{"formula": "AgGa₂S₄", "sg": "P-42m, tetragonal", "xc": "r2SCAN", "mean Bader charge on silver atoms [e]": 0.50, "mean Bader charge on gallium atoms [e]": 1.31, "mean Bader charge on sulfur atoms [e]": -0.78}
{"formula": "La₄BiSbTe₂", "sg": "P2/m, monoclinic", "xc": "r2SCAN+rVV10", "mean Bader charge on lanthanum atoms [e]": 1.54, "mean Bader charge on bismuth atoms [e]": -1.62, "mean Bader charge on antimony atoms [e]": -1.72, "mean Bader charge on tellurium atoms [e]": -1.42}
{"formula": "Lu₅Pd₂In₄", "sg": "Pbam, orthorhombic", "xc": "r2SCAN", "mean Bader charge on lutetium atoms [e]": 1.47, "mean Bader charge on palladium atoms [e]": -1.65, "mean Bader charge on indium atoms [e]": -1.01}
{"formula": "YNi₂Al₂", "sg": "I4/mmm, tetragonal", "xc": "r2SCAN", "mean Bader charge on yttrium atoms [e]": 1.72, "mean Bader charge on nickel atoms [e]": -2.28, "mean Bader charge on aluminum atoms [e]": 1.42}
{"formula": "Li₂Pt₃S₄", "sg": "P2₁/c, monoclinic", "xc": "r2SCAN", "mean Bader charge on lithium atoms [e]": 0.89, "mean Bader charge on platinum atoms [e]": 0.13, "mean Bader charge on sulfur atoms [e]": -0.55}
{"formula": "barium americate (BaAmO₃)", "sg": "C2/c, monoclinic", "xc": "r2SCAN", "mean Bader charge on barium atoms [e]": 1.57, "mean Bader charge on americium atoms [e]": 2.27, "mean Bader charge on oxygen atoms [e]": -1.28}
{"formula": "YRu₂Ga₂", "sg": "I4/mmm, tetragonal", "xc": "r2SCAN", "mean Bader charge on yttrium atoms [e]": 1.76, "mean Bader charge on ruthenium atoms [e]": -0.87, "mean Bader charge on gallium atoms [e]": -0.01}
{"formula": "Y₆PdAl₂", "sg": "P4₂/mnm, tetragonal", "xc": "r2SCAN", "mean Bader charge on yttrium atoms [e]": 1.11, "mean Bader charge on palladium atoms [e]": -2.14, "mean Bader charge on aluminum atoms [e]": -2.27}
{"formula": "Ag₃Zn₃In", "sg": "P6₃/m, hexagonal", "xc": "r2SCAN", "mean Bader charge on silver atoms [e]": -0.26, "mean Bader charge on zinc atoms [e]": 0.15, "mean Bader charge on indium atoms [e]": 0.35}
{"formula": "Cd5O4(OH)2", "sg": "P-3m1", "xc": "r2SCAN+rVV10", "mean Bader charge on cadmium atoms [e]": 1.27, "mean Bader charge on oxygen atoms [e]": -1.25, "mean Bader charge on hydrogen atoms [e]": 0.56}
{"formula": "Hf₄WIn₃", "sg": "P4/mmm, tetragonal", "xc": "r2SCAN", "mean Bader charge on hafnium atoms [e]": 0.99, "mean Bader charge on tungsten atoms [e]": -1.40, "mean Bader charge on indium atoms [e]": -0.86}
{"formula": "Ni₃Te₂", "sg": "P2₁/m, monoclinic", "xc": "r2SCAN", "mean Bader charge on nickel atoms [e]": 0.05, "mean Bader charge on tellurium atoms [e]": -0.08}
{"formula": "Zr₂SiP₃", "sg": "P-4m2, tetragonal", "xc": "r2SCAN", "mean Bader charge on zirconium atoms [e]": 1.72, "mean Bader charge on silicon atoms [e]": 0.01, "mean Bader charge on phosphorus atoms [e]": -1.15}
{"formula": "Sr2Ca3Pd4", "sg": "P21/c", "xc": "r2SCAN", "mean Bader charge on strontium atoms [e]": 1.30, "mean Bader charge on calcium atoms [e]": 1.31, "mean Bader charge on palladium atoms [e]": -1.63}
{"formula": "BaMg₂Ag₄Zn", "sg": "R-3m, rhombohedral", "xc": "r2SCAN", "mean Bader charge on barium atoms [e]": 1.22, "mean Bader charge on magnesium atoms [e]": 1.45, "mean Bader charge on silver atoms [e]": -1.06, "mean Bader charge on zinc atoms [e]": 0.11}
{"formula": "CaLaZnSi₃", "sg": "Fmmm, orthorhombic", "xc": "r2SCAN", "mean Bader charge on calcium atoms [e]": 1.37, "mean Bader charge on lanthanum atoms [e]": 1.38, "mean Bader charge on zinc atoms [e]": -0.39, "mean Bader charge on silicon atoms [e]": -0.79}
{"formula": "ZrTiAl₄", "sg": "F-43m, cubic", "xc": "r2SCAN", "mean Bader charge on zirconium atoms [e]": 0.94, "mean Bader charge on titanium atoms [e]": 0.90, "mean Bader charge on aluminum atoms [e]": -0.46}
{"formula": "Ca₂I₃Cl", "sg": "C2/m, monoclinic", "xc": "r2SCAN+rVV10", "mean Bader charge on calcium atoms [e]": 1.54, "mean Bader charge on iodine atoms [e]": -0.75, "mean Bader charge on chlorine atoms [e]": -0.82}
{"formula": "Sc3AgIn2", "sg": "P4/mmm", "xc": "r2SCAN", "mean Bader charge on scandium atoms [e]": 1.38, "mean Bader charge on silver atoms [e]": -1.49, "mean Bader charge on indium atoms [e]": -1.33}
{"formula": "Li4Ge5O12", "sg": "P-1", "xc": "r2SCAN", "mean Bader charge on lithium atoms [e]": 0.91, "mean Bader charge on germanium atoms [e]": 2.50, "mean Bader charge on oxygen atoms [e]": -1.34}
{"formula": "RhCuIn₂", "sg": "P4/mmm, tetragonal", "xc": "r2SCAN", "mean Bader charge on rhodium atoms [e]": -0.76, "mean Bader charge on copper atoms [e]": -0.20, "mean Bader charge on indium atoms [e]": 0.48}
{"formula": "MnFeI₄", "sg": "P-42c, tetragonal", "xc": "r2SCAN+U+rVV10", "mean Bader charge on manganese atoms [e]": 1.16, "mean Bader charge on iron atoms [e]": 1.03, "mean Bader charge on iodine atoms [e]": -0.55}
{"formula": "MgMn₂Pd₅", "sg": "I4/mmm, tetragonal", "xc": "r2SCAN", "mean Bader charge on magnesium atoms [e]": 1.61, "mean Bader charge on manganese atoms [e]": 0.83, "mean Bader charge on palladium atoms [e]": -0.66}
{"formula": "MgAg7Zn2Sb2", "sg": "Cmmm", "xc": "r2SCAN", "mean Bader charge on magnesium atoms [e]": 1.58, "mean Bader charge on silver atoms [e]": -0.26, "mean Bader charge on zinc atoms [e]": 0.32, "mean Bader charge on antimony atoms [e]": -0.20}
{"formula": "HfPdAu", "sg": "Cmmm", "xc": "r2SCAN", "mean Bader charge on hafnium atoms [e]": 1.86, "mean Bader charge on palladium atoms [e]": -0.86, "mean Bader charge on gold atoms [e]": -1.00}
{"formula": "Mn2Ge", "sg": "Pnma", "xc": "r2SCAN", "mean Bader charge on manganese atoms [e]": 0.52, "mean Bader charge on germanium atoms [e]": -1.04}
{"formula": "CsCl-type LaIn", "sg": "Pm-3m", "xc": "r2SCAN", "mean Bader charge on lanthanum atoms [e]": 1.19, "mean Bader charge on indium atoms [e]": -1.19}
{"formula": "BaLa3In2", "sg": "Pm", "xc": "r2SCAN", "mean Bader charge on barium atoms [e]": 0.88, "mean Bader charge on lanthanum atoms [e]": 0.96, "mean Bader charge on indium atoms [e]": -1.87}
{"formula": "CaIn2S4", "sg": "Imma", "xc": "r2SCAN", "mean Bader charge on calcium atoms [e]": 1.51, "mean Bader charge on indium atoms [e]": 1.43, "mean Bader charge on sulfur atoms [e]": -1.09}
{"formula": "Y₆RuBr₁₀", "sg": "P-1, triclinic", "xc": "r2SCAN+rVV10", "mean Bader charge on yttrium atoms [e]": 1.77, "mean Bader charge on ruthenium atoms [e]": -2.94, "mean Bader charge on bromine atoms [e]": -0.77}
{"formula": "Bi₂Cu₂InO₄Te₂", "sg": "I4/mmm, tetragonal", "xc": "r2SCAN+rVV10", "mean Bader charge on bismuth atoms [e]": 1.76, "mean Bader charge on copper atoms [e]": 0.21, "mean Bader charge on indium atoms [e]": 2.01, "mean Bader charge on oxygen atoms [e]": -1.24, "mean Bader charge on tellurium atoms [e]": -0.48}
{"formula": "Rb₂TiSi₆O₁₅", "sg": "Cc, monoclinic", "xc": "r2SCAN", "mean Bader charge on rubidium atoms [e]": 0.91, "mean Bader charge on titanium atoms [e]": 2.46, "mean Bader charge on silicon atoms [e]": 3.34, "mean Bader charge on oxygen atoms [e]": -1.62}